{"formula": "MgZn2BeO4", "sg": "I-42m", "xc": "DD-r²SCANH with spin-orbit coupling", "calculated band gap [eV]": 5.38}
{"formula": "SrHfSb2", "sg": "R-3m", "xc": "HSE06 hybrid DFT", "calculated band gap [eV]": 0.00}
{"formula": "KMgUCl6", "sg": "P-31c", "xc": "HSE06 hybrid DFT", "calculated band gap [eV]": 3.27}
{"formula": "NdYCl3", "sg": "C2/m", "xc": "r²SCAN+rVV10", "remark": "4f levels left out", "calculated band gap [eV]": 0.71}
{"formula": "LaCe3Th2P6", "sg": "C2/m", "xc": "HSE06 hybrid DFT", "calculated band gap [eV]": 0.00}
{"formula": "LaAuOS", "sg": "P4/nmm", "xc": "HSE06 hybrid DFT", "calculated band gap [eV]": 1.33}
{"formula": "VNbP2", "sg": "P-3m1", "xc": "r²SCAN-L", "calculated band gap [eV]": 0.00}
{"formula": "MgCd4Se3Te2", "sg": "R3m", "xc": "GGA-PBEsol", "calculated band gap [eV]": 0.32}
{"formula": "Hg3Sb2Br2", "sg": "P-1", "xc": "r²SCAN+rVV10", "calculated band gap [eV]": 0.19}
{"formula": "Ru4Al3Sn", "sg": "Pmmm", "xc": "GGA-PBEsol", "calculated band gap [eV]": 0.00}
{"formula": "AgGeSb", "sg": "P6_3mc", "case": "constrained to the NaGeSb lattice", "xc": "HISS", "calculated band gap [eV]": 0.00}
{"formula": "GaTiI4", "sg": "C2/m", "xc": "r²SCAN+U+rVV10", "calculated band gap [eV]": 0.30}
{"formula": "C20H10CoN12", "sg": "P-1", "xc": "HSE06 hybrid DFT", "calculated band gap [eV]": 3.54}
{"formula": "In4BPSb4", "sg": "R3m", "xc": "HSE06 hybrid DFT", "calculated band gap [eV]": 0.00}
{"formula": "CsC8Te", "sg": "P-1", "xc": "r²SCAN+rVV10", "calculated band gap [eV]": 0.00}
{"formula": "CaMgAl", "sg": "Pmmn", "xc": "r2SCAN meta-GGA", "calculated band gap [eV]": 0.00}